According to r2SCAN+rVV10 with HSE06 band edges, a Li-for-Cd substitution (Li_Cd) in AlCdAsSe in R3m (remark: further charges may be stable) has a unpaired electrons (charge 0) of 1 and a unpaired electrons (charge -1) of 0.00.
At the r2SCAN level, BaNbSbO6 in P-31c shows a gap slope with pressure of 10.7 meV/GPa, a calculated gap slope with log volume of -0.87 eV, a calculated least direct gap slope with log volume of -0.87 eV and a hydrostatic bulk modulus of 81.8 GPa.
At the HSE06+D3 level, PtS₂Cl₂ in C2/m (+1.6% uniaxial strain along [010]) (remark: without LO-TO splitting) shows a highest zone-center phonon of 490 cm-1.
At the PBEsol level, GaAlSc₂N₄ in Pm shows a shortest distance from N to its first shell of neighbours of 1.878 Å and a longest distance from N to its first shell of neighbours of 2.150 Å.
At the PET-MAD-S 1.6 (machine-learned potential) level, InLiSb in P3̄m1 shows an elastic constant C44 of 22.88 GPa, a Poisson's ratio (Hill average) of 0.240, a longitudinal speed of sound in a polycrystal of 3.683 km/s, a transverse speed of sound in a polycrystal of 2.154 km/s and an elastic Debye temperature of 235.3 K.
At the r2SCAN level, Ba2TeSe5 in Cmm2 shows a calculated band gap of 1.3 eV.
According to HSE12, Ti₂NAs in R3m has a calculated band gap of 0.0 eV.
At the r2SCAN level, Bi substituting for Mg in MgPb2SnS4 in P-1 (1 in 4) (remark: doubtful) shows a substitution energy of 3.1 eV.
At the PBEsol+DMFT level, Sn substituting for Ni (site 1 of 2) in BaNi4O8 in R-3m (1 in 8) shows a largest lasting moment of a d shell in the paramagnet of 0.980 μB and a largest instantaneous moment of a d shell of 1.369 μB.
At the r2SCAN+U level, Pu₃Cs₂O₆ in C2/m shows a mean Bader charge (Cs) of 0.82 e, a mean Bader charge (Pu) of 2.14 e and a mean Bader charge (O) of -1.34 e.
At the HSE06 + spin-orbit coupling level, valence-band holes in Ag₂GeSe₂S in Cmc2₁ shows a highest power factor over relaxation time (with a coefficient of at least 100 microvolt per K, 600 K) of 20 ×10¹⁰ W/(m K² s).
At the PBEsol level, Sr2RuRhO6 in R-3 shows a formation energy of -1.8 eV/atom.